First-principles data

- Si2ON2 (space group Cmc21), holes: PBEsol on HSE06 bands drift mobility at 300 K 11 cm²/(V s), weighted mobility at 300 K 47 cm²/(V s), diffusion coefficient at 300 K 0.28 cm²/s, momentum relaxation time at 300 K 16 fs, acoustic branches share of resistance to nearest 5 percent 35, conductivity mass at 300 K 2.7 m_e
- wurtzite zinc telluride, negative charge carriers (e⁻): PBEsol on HSE06 bands + SOC drift mobility at 300 K (a) 1300 cm²/(V s), drift mobility at 300 K (c) 1400 cm²/(V s)
- ferroelectric lithium metaniobate (space group R3c, no. 161), negative charge carriers (e⁻): PBEsol on HSE06 bands + SOC (remark: Along at least one direction, the mobility isn't converged; The power factor isn't converged with the carriers' mesh of wavevectors) drift mobility at 300 K (a) 7.0 cm²/(V s), drift mobility at 300 K (c) 10 cm²/(V s)
- chalcopyrite silver thioaluminate, p-type conduction: PBEsol on HSE06 bands + SOC (remark: At their thermal speed the carriers would travel less than 0.5 nm between collisions, so transport in bands, which the calculation assumes, doesn't hold) drift mobility at 300 K 5.2 cm²/(V s), weighted mobility at 300 K 76 cm²/(V s), diffusion coefficient at 300 K 0.13 cm²/s, momentum relaxation time at 300 K 6.0 fs, acoustic branches share of resistance to nearest 5 percent 5, conductivity mass at 300 K 2.0 m_e
- zinc-blende GaN (space group F-43m), electrons: PBEsol on HSE06 bands drift mobility at 300 K 2200 cm²/(V s), weighted mobility at 300 K 190 cm²/(V s), diffusion coefficient at 300 K 57 cm²/s, momentum relaxation time at 300 K 250 fs, acoustic branches share of resistance to nearest 5 percent 10, conductivity mass at 300 K 0.20 m_e